First-principles data

ScAg$_{3}$Zn$_{8}$ (P3m1, no. 156); r2SCAN; volume 15 Å³/atom